Simulation summary

[r2SCAN+U] BaMnTeO6 [P312], absolute temperature 300 K: phonon frequency below which 50% of the heat is carried = 71 cm⁻¹, phonon frequency below which 90% of the heat is carried = 259 cm⁻¹
[HSE06+SOC] ordered Cd0.5Zn0.5Te [P3m1], holes: absolute Seebeck coefficient S(T = 600 K) at doping level N = 1e+18 cm⁻³ = 500 μV/K, absolute Seebeck coefficient S(T = 600 K) at doping level N = 1e+19 cm⁻³ = 309 μV/K, absolute Seebeck coefficient S(T = 600 K) at doping level N = 1e+20 cm⁻³ = 158 μV/K, absolute Seebeck coefficient S(T = 600 K) at doping level N = 1e+21 cm⁻³ = 54 μV/K
[HSE06+SOC] Hg2ZnSe3 [Cc], holes: absolute Seebeck coefficient S(T = 900 K) at doping level N = 1e+18 cm⁻³ = -83 μV/K, absolute Seebeck coefficient S(T = 900 K) at doping level N = 1e+19 cm⁻³ = 406 μV/K, absolute Seebeck coefficient S(T = 900 K) at doping level N = 1e+20 cm⁻³ = 262 μV/K, absolute Seebeck coefficient S(T = 900 K) at doping level N = 1e+21 cm⁻³ = 112 μV/K
[r2SCAN+D3(BJ)] SbGaS2Se [Cmc21]: harmonic average of the effective mass of holes over crystal directions = 0.775 mₑ, median energy of optical excitations = 4.452 eV
[MACE-MPA-0 (machine-learned potential)] BaNi2Si [Pmmn] (remark: without LO-TO splitting): top zone-centre optical mode = 358 cm⁻¹
[r²SCAN] Co3RuN4 [P-43m]: largest atomic magnetic moment = 1.31 μB, magnetisation μ_0M = 0.11 T, absolute value of the spin polarization at E_F = 20 %, energy of the lowest non-ferromagnetic order relative to the ferromagnetic state = -12 meV per magnetic atom
[r2SCAN+rVV10] ZrP2S6 [C2/m]: bulk modulus = 18 GPa
[r2SCAN shifted to the HSE06 gap] Cs3Y2(NH2)9 [R-3c]: RI at 589 nm (polarization ⊥ c) = 1.74, refractive index n in the crystallographic c direction at λ = 589 nm = 1.73